DFT results

Sn4Cu4YLa in P4mm, No. 99 | DFT-r2SCAN | occupation n_3d per Cu atom 9.7 | copper 3d band centre (filled states only, Fermi level at zero) -3.41 eV | occupation n_5s per Sn atom 1.4 | tin 5s band centre (filled states only, Fermi level at zero) -7.75 eV | occupation n_5p per Sn atom 3.1 | tin 5p band centre (filled states only, Fermi level at zero) -3.07 eV
PbMgC2O6 in R-3, No. 148 | DFT-r2SCAN | occupation n_6s per Pb atom 2.0 | barycentre of the filled part of the Pb 6s band referenced to the valence band edge Ev -5.21 eV | occupation n_6p per Pb atom 0.8 | barycentre of the filled part of the Pb 6p band referenced to the valence band edge Ev -3.77 eV | occupation n_2p per C atom 1.4 | barycentre of the filled part of the C 2p band referenced to the valence band edge Ev -6.26 eV
Ga4Rh2NiSr in R-3m, No. 166 | DFT-r2SCAN | occupation n_3d per Ni atom 8.9 | nickel 3d band centre (filled states only, Fermi level at zero) -2.10 eV | occupation n_4d per Rh atom 8.4 | rhodium 4d band centre (filled states only, Fermi level at zero) -2.76 eV | occupation n_4s per Ga atom 1.2 | gallium 4s band centre (filled states only, Fermi level at zero) -6.87 eV
CmIn in P4/mmm, No. 123 | DFT-r2SCAN | occupation number n_6d per Cm atom 2.3 | mean energy of the occupied curium 6d states measured from EF -1.97 eV | occupation number n_5f per Cm atom 7.1 | mean energy of the occupied curium 5f states measured from EF -3.78 eV | occupation n_5s per In atom 1.1 | indium 5s band centre (filled states only, Fermi level at zero) -5.42 eV
NaGeAs3 in P21/m, No. 11 | r2SCAN+rVV10 | occupation n_4p per As atom 3.4 | barycentre of the filled part of the As 4p band referenced to the valence band edge Ev -3.25 eV
Pt4RhLa7 in Cm, No. 8 | DFT-r2SCAN | occupation n_5d per Pt atom 8.9 | platinum 5d band centre (filled states only, Fermi level at zero) -3.66 eV
germanium dioxide in C2, No. 5 | DFT-r2SCAN | occupation n_4s per Ge atom 0.5 | barycentre of the filled part of the Ge 4s band referenced to the valence band edge Ev -7.13 eV | occupation n_4p per Ge atom 0.9 | barycentre of the filled part of the Ge 4p band referenced to the valence band edge Ev -3.63 eV | occupation n_2p per O atom 5.0 | barycentre of the filled part of the O 2p band referenced to the valence band edge Ev -1.82 eV
TaC10N2H10Cl4 in C2/m, No. 12 | r2SCAN+rVV10 | occupation n_2p per N atom 3.1 | barycentre of the filled part of the N 2p band referenced to the valence band edge Ev -6.06 eV | occupation n_1s per H atom 0.6 | barycentre of the filled part of the H 1s band referenced to the valence band edge Ev -7.04 eV | occupation n_5d per Ta atom 2.9 | barycentre of the filled part of the Ta 5d band referenced to the valence band edge Ev -4.40 eV